Simulation summary

Q: What does the Bethe-Salpeter equation (on r²SCAN's bands) give for delafossite LuAgO2 (gap: G0W0)?
A: The binding energy of the lowest singlet exciton by the Bethe-Salpeter equation is 0.317 eV.

Task: estimate the the Bethe-Salpeter equation (on r²SCAN's bands) result for orthorhombic Sn2ClF3 [Cmcm, #63].
Answer: binding energy of the lowest singlet exciton by the Bethe-Salpeter equation 0.388 eV

Q: What does the Bethe-Salpeter equation (on r²SCAN's bands) give for trigonal ZnB28N28 [P321, #150] (gap: G0W0)?
A: The binding energy of the lowest singlet exciton by the Bethe-Salpeter equation is 1.211 eV, the height of the first bright exciton above the lowest singlet is 0.000 meV, the separation of the lowest singlet from the first that isn't dark is 0.000 meV, the total oscillator strength of the first bright exciton is 1.58 per nm³, the best-polarised oscillator strength of the first bright exciton is 2.4 per nm³ and the height of the lowest singlet exciton above the lowest triplet is 1807.2 meV.

Q: What does the Bethe-Salpeter equation (on r²SCAN's bands) give for scheelite-type hafnium germanate?
A: The binding energy of the lowest singlet exciton by the Bethe-Salpeter equation is 0.631 eV, the height of the first bright exciton above the lowest singlet is 0.000 meV, the total oscillator strength of the first bright exciton is 1.47 per nm³, the best-polarised oscillator strength of the first bright exciton is 2.2 per nm³ and the height of the lowest singlet exciton above the lowest triplet is 86.3 meV.

Task: estimate the the Bethe-Salpeter equation (on r²SCAN's bands) result for cubic lithium tantalum sulfide (Li3TaS4) [P-43m, #215].
Answer: binding energy of the lowest singlet exciton by the Bethe-Salpeter equation 2.107 eV, height of the first bright exciton above the lowest singlet 305 meV, total oscillator strength of the first bright exciton 0.70 per nm³, best-polarised oscillator strength of the first bright exciton 0.7 per nm³ and height of the lowest singlet exciton above the lowest triplet 347.3 meV

Q: What does the Bethe-Salpeter equation (on r²SCAN's bands) give for spinel zinc gallium oxide [Fd-3m, #227]?
A: The binding energy of the lowest singlet exciton by the Bethe-Salpeter equation is 0.245 eV and the height of the first bright exciton above the lowest singlet is 0.000 meV.

Task: estimate the the Bethe-Salpeter equation (on r²SCAN's bands) result for Sb2O3 [Cmc21].
Answer: binding energy of the lowest singlet exciton by the Bethe-Salpeter equation 0.313 eV, height of the first bright exciton above the lowest singlet 0.000 meV, total oscillator strength of the first bright exciton 0.75 per nm³, best-polarised oscillator strength of the first bright exciton 2.2 per nm³ and height of the lowest singlet exciton above the lowest triplet 322.4 meV

Task: estimate the the Bethe-Salpeter equation (on r²SCAN's bands) result for tetragonal ordered Ge0.5Si0.5S2 [I-4, #82].
Answer: binding energy of the lowest singlet exciton by the Bethe-Salpeter equation 0.492 eV, height of the first bright exciton above the lowest singlet 0.000 meV, total oscillator strength of the first bright exciton 0.36 per nm³, best-polarised oscillator strength of the first bright exciton 0.5 per nm³ and height of the lowest singlet exciton above the lowest triplet 220.3 meV

Q: What does the Bethe-Salpeter equation (on r²SCAN's bands) give for ReO3-type scandium trifluoride?
A: The binding energy of the lowest singlet exciton by the Bethe-Salpeter equation is 2.819 eV, the height of the first bright exciton above the lowest singlet is 93 meV, the total oscillator strength of the first bright exciton is 14.26 per nm³ and the height of the lowest singlet exciton above the lowest triplet is 136.4 meV.

Q: What does the Bethe-Salpeter equation (on r²SCAN's bands) give for CsH [Pm-3m]?
A: The binding energy of the lowest singlet exciton by the Bethe-Salpeter equation is 0.371 eV, the height of the first bright exciton above the lowest singlet is 0.000 meV, the total oscillator strength of the first bright exciton is 4.82 per nm³, the best-polarised oscillator strength of the first bright exciton is 4.8 per nm³ and the height of the lowest singlet exciton above the lowest triplet is 159.9 meV.

Q: What does the Bethe-Salpeter equation (on r²SCAN's bands) give for tetragonal cesium calcium chloride (Cs2CaCl4) [I4/mmm, #139]?
A: The binding energy of the lowest singlet exciton by the Bethe-Salpeter equation is 1.202 eV, the height of the first bright exciton above the lowest singlet is 0.000 meV, the separation of the lowest singlet from the first that isn't dark is 0.000 meV, the total oscillator strength of the first bright exciton is 5.48 per nm³, the best-polarised oscillator strength of the first bright exciton is 8.2 per nm³ and the height of the lowest singlet exciton above the lowest triplet is 223.5 meV.

Q: What does the Bethe-Salpeter equation (on r²SCAN's bands) give for orthorhombic rubidium silver chromium oxide (RbAgCrO4) [Cmcm, #63]?
A: The binding energy of the lowest singlet exciton by the Bethe-Salpeter equation is 0.807 eV, the height of the first bright exciton above the lowest singlet is 0.000 meV, the separation of the lowest singlet from the first that isn't dark is 0.000 meV, the total oscillator strength of the first bright exciton is 0.13 per nm³, the best-polarised oscillator strength of the first bright exciton is 0.4 per nm³ and the height of the lowest singlet exciton above the lowest triplet is 238.5 meV.

Task: estimate the the Bethe-Salpeter equation (on r²SCAN's bands) result for monoclinic potassium lithium cadmium oxide (KLiCdO2) [P21/c, #14].
Answer: binding energy of the lowest singlet exciton by the Bethe-Salpeter equation 0.461 eV, height of the first bright exciton above the lowest singlet 0.000 meV, separation of the lowest singlet from the first that isn't dark 0.000 meV, total oscillator strength of the first bright exciton 0.52 per nm³ and best-polarised oscillator strength of the first bright exciton 1.6 per nm³

Task: estimate the the Bethe-Salpeter equation (on r²SCAN's bands) result for cotunnite-type tin(II) chloride.
Answer: binding energy of the lowest singlet exciton by the Bethe-Salpeter equation 0.334 eV, height of the first bright exciton above the lowest singlet 0.000 meV, total oscillator strength of the first bright exciton 0.29 per nm³ and height of the lowest singlet exciton above the lowest triplet 276.2 meV

Q: What does the Bethe-Salpeter equation (on r²SCAN's bands) give for rhombohedral Ba2SrTeO6 [R-3, #148]?
A: The binding energy of the lowest singlet exciton by the Bethe-Salpeter equation is 0.997 eV, the height of the first bright exciton above the lowest singlet is 718 meV, the total oscillator strength of the first bright exciton is 0.53 per nm³ and the height of the lowest singlet exciton above the lowest triplet is 298.9 meV.

Task: estimate the the Bethe-Salpeter equation (on r²SCAN's bands) result for Dion–Jacobson layered perovskite RbSr2Ta3O10.
Answer: binding energy of the lowest singlet exciton by the Bethe-Salpeter equation 0.475 eV and height of the lowest singlet exciton above the lowest triplet 3.5 meV

Task: estimate the the Bethe-Salpeter equation (on r²SCAN's bands) result for monoclinic MgWO4 (magnesium tungsten oxide) [C2/m, #12] (gap: G0W0).
Answer: binding energy of the lowest singlet exciton by the Bethe-Salpeter equation 1.314 eV, separation of the lowest singlet from the first that isn't dark 263 meV and height of the lowest singlet exciton above the lowest triplet 69.9 meV

Task: estimate the the Bethe-Salpeter equation (on r²SCAN's bands) result for rhombohedral sodium cobalt aluminum oxide (Na5Co2Al3O10) [R-3m, #166].
Answer: binding energy of the lowest singlet exciton by the Bethe-Salpeter equation 1.676 eV, height of the first bright exciton above the lowest singlet 900 meV, separation of the lowest singlet from the first that isn't dark 822 meV, total oscillator strength of the first bright exciton 1.25 per nm³, best-polarised oscillator strength of the first bright exciton 1.9 per nm³ and height of the lowest singlet exciton above the lowest triplet 674.1 meV

Task: estimate the the Bethe-Salpeter equation (on r²SCAN's bands) result for SrBPO5 [P3121] (gap: G0W0).
Answer: binding energy of the lowest singlet exciton by the Bethe-Salpeter equation 0.728 eV and separation of the lowest singlet from the first that isn't dark 0.000 meV

Q: What does the Bethe-Salpeter equation (on r²SCAN's bands) give for tetragonal sodium platinum hydride (Na2PtH4) [I4/mmm, #139]?
A: The binding energy of the lowest singlet exciton by the Bethe-Salpeter equation is 0.699 eV, the height of the first bright exciton above the lowest singlet is 0.000 meV, the total oscillator strength of the first bright exciton is 1.86 per nm³, the best-polarised oscillator strength of the first bright exciton is 5.6 per nm³ and the height of the lowest singlet exciton above the lowest triplet is 796.1 meV.

Task: estimate the the Bethe-Salpeter equation (on r²SCAN's bands) result for CsSnF3 [R3m].
Answer: binding energy of the lowest singlet exciton by the Bethe-Salpeter equation 0.703 eV, height of the first bright exciton above the lowest singlet 0.000 meV, total oscillator strength of the first bright exciton 3.40 per nm³ and height of the lowest singlet exciton above the lowest triplet 722.0 meV

Q: What does the Bethe-Salpeter equation (on r²SCAN's bands) give for orthorhombic GaAlBr2Cl2 [Fmm2, #42]?
A: The binding energy of the lowest singlet exciton by the Bethe-Salpeter equation is 0.890 eV, the height of the first bright exciton above the lowest singlet is 0.000 meV, the total oscillator strength of the first bright exciton is 4.22 per nm³, the best-polarised oscillator strength of the first bright exciton is 12.6 per nm³ and the height of the lowest singlet exciton above the lowest triplet is 897.6 meV.

Task: estimate the the Bethe-Salpeter equation (on r²SCAN's bands) result for perovskite caesium calcium hydride.
Answer: binding energy of the lowest singlet exciton by the Bethe-Salpeter equation 0.605 eV, height of the first bright exciton above the lowest singlet 37 meV, total oscillator strength of the first bright exciton 7.33 per nm³, best-polarised oscillator strength of the first bright exciton 7.3 per nm³ and height of the lowest singlet exciton above the lowest triplet 334.8 meV

Q: What does the Bethe-Salpeter equation (on r²SCAN's bands) give for orthorhombic RbPSe2 [Imm2, #44]?
A: The binding energy of the lowest singlet exciton by the Bethe-Salpeter equation is 2.189 eV, the height of the first bright exciton above the lowest singlet is 1244 meV, the total oscillator strength of the first bright exciton is 0.73 per nm³, the best-polarised oscillator strength of the first bright exciton is 2.2 per nm³ and the height of the lowest singlet exciton above the lowest triplet is 594.2 meV.

Q: What does the Bethe-Salpeter equation (on r²SCAN's bands) give for rhombohedral Li3NHBr [R3m, #160]?
A: The binding energy of the lowest singlet exciton by the Bethe-Salpeter equation is 0.449 eV, the height of the first bright exciton above the lowest singlet is 15 meV, the total oscillator strength of the first bright exciton is 2.79 per nm³ and the best-polarised oscillator strength of the first bright exciton is 4.2 per nm³.

Task: estimate the the Bethe-Salpeter equation (on r²SCAN's bands) result for Cd2OF2 [Cc].
Answer: binding energy of the lowest singlet exciton by the Bethe-Salpeter equation 0.385 eV and height of the first bright exciton above the lowest singlet 23 meV

Task: estimate the the Bethe-Salpeter equation (on r²SCAN's bands) result for Na3HTe [Pm-3m].
Answer: binding energy of the lowest singlet exciton by the Bethe-Salpeter equation 0.375 eV, height of the first bright exciton above the lowest singlet 0.000 meV, total oscillator strength of the first bright exciton 12.65 per nm³, best-polarised oscillator strength of the first bright exciton 12.7 per nm³ and height of the lowest singlet exciton above the lowest triplet 171.3 meV

Task: estimate the the Bethe-Salpeter equation (on r²SCAN's bands) result for trigonal Cs4BiO3I [P3m1, #156].
Answer: binding energy of the lowest singlet exciton by the Bethe-Salpeter equation 1.225 eV, height of the first bright exciton above the lowest singlet 0.000 meV, total oscillator strength of the first bright exciton 0.48 per nm³, best-polarised oscillator strength of the first bright exciton 0.7 per nm³ and height of the lowest singlet exciton above the lowest triplet 565.1 meV

Q: What does the Bethe-Salpeter equation (on r²SCAN's bands) give for LiSbSi2O6 [C2/c]?
A: The binding energy of the lowest singlet exciton by the Bethe-Salpeter equation is 0.714 eV, the height of the first bright exciton above the lowest singlet is 0.000 meV, the separation of the lowest singlet from the first that isn't dark is 0.000 meV, the total oscillator strength of the first bright exciton is 1.46 per nm³, the best-polarised oscillator strength of the first bright exciton is 4.4 per nm³ and the height of the lowest singlet exciton above the lowest triplet is 1221.0 meV.

Task: estimate the the Bethe-Salpeter equation (on r²SCAN's bands) result for trigonal barium strontium calcium oxide (BaSrCaO3) [P3m1, #156].
Answer: binding energy of the lowest singlet exciton by the Bethe-Salpeter equation 0.529 eV, height of the first bright exciton above the lowest singlet 0.000 meV, separation of the lowest singlet from the first that isn't dark 0.000 meV and height of the lowest singlet exciton above the lowest triplet 74.9 meV

Task: estimate the the Bethe-Salpeter equation (on r²SCAN's bands) result for tetragonal SeO2 (selenium(IV) oxide) [P42/mbc, #135].
Answer: binding energy of the lowest singlet exciton by the Bethe-Salpeter equation 1.281 eV, height of the first bright exciton above the lowest singlet 24 meV, separation of the lowest singlet from the first that isn't dark 24 meV, total oscillator strength of the first bright exciton 3.47 per nm³, best-polarised oscillator strength of the first bright exciton 10.4 per nm³ and height of the lowest singlet exciton above the lowest triplet 577.8 meV

Task: estimate the the Bethe-Salpeter equation (on r²SCAN's bands) result for rock-salt strontia [Fm-3m, #225].
Answer: binding energy of the lowest singlet exciton by the Bethe-Salpeter equation 0.519 eV, height of the first bright exciton above the lowest singlet 7 meV, total oscillator strength of the first bright exciton 4.54 per nm³, best-polarised oscillator strength of the first bright exciton 4.5 per nm³ and height of the lowest singlet exciton above the lowest triplet 45.6 meV